DFT results

Ti2VCo (space group P4/mmm) was studied in r2SCAN meta-GGA, where its elastic constant C11 equals 214 GPa, its elastic constant C12 equals 68.8 GPa, its elastic constant C13 equals 90.5 GPa, its elastic constant C33 equals 231 GPa, its elastic constant C44 equals 73.4 GPa and its elastic constant C66 equals 55.4 GPa.
the 2D heterostructure PtTeSe/MoTeS was studied in r2SCAN+rVV10, where its binding energy between the layers equals 16.5 meV/Å^2, its van der Waals gap equals 3.31 Å and its interlayer dipole step equals -0.0398 eV.
Within r2SCAN+rVV10, KLiTeI6 (space group P312) is found to have an energy above the convex hull of 55 meV atom⁻¹, a cohesion energy of 2.25 eV/atom, a density of 4.20 g/cm^3 and a formation energy with SOC of -0.713 eV/atom.
The (110) surface plane of VIrGe (space group F-43m, No. 216) (terminated by VIrGe over VIrGe) was studied in r2SCAN meta-GGA, where its vacuum work function equals 4.48 eV.
YFeAl11 (space group C2/m) was studied in r2SCAN meta-GGA, where its density of states at the Fermi level equals 0.39 per eV per atom.
Within r2SCAN meta-GGA, open-framework Si (Si24) (space group Cmcm, No. 63) (at 600 kelvin) is found to have a cutoff frequency for 50% of the phonon heat transport in 100 nm grains of 128 1/cm and a cutoff frequency for 90% of the phonon heat transport in 100 nm grains of 249 1/cm.
Within r2SCAN meta-GGA, KBe2(BO3)F2 (space group R-3c, No. 167) is found to have a mean force-constant self-term for K of 33 N/m, a mean force-constant self-term for Be of 295 N/m, a mean force-constant self-term for B of 691 N/m, a mean force-constant self-term for O of 425 N/m and a mean force-constant self-term for F of 128 N/m.
LiTb5Sn3 (space group P63/mcm, No. 193) was studied in r2SCAN meta-GGA, where its average Bader volume per Li atom equals 4.4 Å3, its average Bader volume per Tb atom equals 21.7 Å3 and its average Bader volume per Sn atom equals 42.8 Å3.
Ba3Hg10In (space group Immm) was studied in r2SCAN meta-GGA, where its nearest-neighbour spacing d(Hg–Hg) equals 2.89 Å, its closest Hg–In contact distance equals 3.05 Å and its closest Ba–Hg contact distance equals 3.51 Å.
Within HSE06 hybrid DFT, HfV2PtS8 (space group C2/m, No. 12) (fixed HfSn2PtS8 cell) (remark: doubtful) is found to have a computed bandgap of 0.73 eV.
Mg2KInS4 (space group I-42m) was studied in GGA-PBEsol, where its min. optical phonon freq. at Γ (imag. as negative) equals 83.51 1/cm, its mean electronic dielectric constant ε_∞ equals 4.670, its polarization-averaged long-wavelength refractive index equals 2.161 and its linear birefringence (e-ray index minus o-ray index) equals -0.048.
GaRuO4 (space group P21/c, No. 14) was studied in r2SCAN meta-GGA, where its shear modulus equals 98 GPa and its elastic modulus (E) equals 256 GPa.
Ca2Mg6Zn3 (space group P-62m, No. 189) was studied in r2SCAN meta-GGA, where its 400–700 nm absorption cross section per volume of a sphere in water in the small-particle limit equals 23 μm²/μm³ and its 700–1350 nm absorption cross section per volume of a sphere in water in the small-particle limit equals 2.0 μm²/μm³.
RbPa2Br8 (space group P-1, No. 2) was studied in r2SCAN+rVV10, where its effective mass of holes at 3° to the a-axis equals 2.1 m_0 and its hole effective mass m_h* at 14° from [010] equals 16 m_0.
Within r2SCAN meta-GGA, the neutral Se(i) defect in K3BiAs6Se12 (space group P-3, No. 147) (supercell size: 44 atoms, reference: pure elements) is found to have a defect formation enthalpy ΔH_f of 0.72 eV.
Within r2SCAN+rVV10, Li3PSe4 (space group P-43m, No. 215) is found to have a B/G ratio of 2.22, a longitudinal speed of sound of 2.47 km/s, a transverse sound velocity of 1.31 km/s, an average sound velocity of 1.47 km/s, a θ_D of 141 K and a κ_L,min of 0.30 W m-1 K-1.
Ga4NP2As (space group I-42m, No. 121) (+3.6% shear deformation between [110] and [001]) was studied in PET-OMAD-S+D3(BJ) (machine-learned potential), where its min. optical phonon freq. at Γ (imag. as negative) equals 91.98 1/cm.
an AuBr(001)/GaSb(110) junction was studied in r2SCAN+rVV10 with HSE06 band edges, where its valence-band offset (AuBr minus GaSb) equals -1.38 eV and its conduction-band offset (AuBr minus GaSb) equals 0.512 eV.
Within r2SCAN+rVV10, Sr2AuP (space group P21/m, No. 11) is found to have a mean force-constant self-term for Sr of 72 N/m, a mean force-constant self-term for Au of 52 N/m and a mean force-constant self-term for P of 62 N/m.
Ir2CoNiAl4 (space group P4/mmm, No. 123) was studied in HSE06 hybrid DFT, where its computed bandgap equals 0.00 eV.
Rb3TlNa2Li2Te4 (space group Fmm2, No. 42) was studied in GGA-PBEsol, where its cell volume per atom equals 33.0 Å³/atom.
C6HCl6N (space group Pbcm, No. 57) was studied in HSE06 hybrid DFT, where its computed bandgap equals 4.32 eV.
Within r2SCAN with spin–orbit coupling, Li4ThSe4 (space group C2/m, No. 12) is found to have a magnitude of the valence-band spin splitting of 0.00 meV, a valence-band spin-splitting constant of 0.00 eV Å, a SOC-induced conduction-band spin splitting of 0.00 meV and a CB spin-splitting coefficient α of 0.00 eV Å.
CsLiZrF6 (space group P312, No. 149) ((0001)-plane biaxial strain: -3%) was studied in evGW0@r2SCAN, where its computed E_g^dir equals 11.02 eV.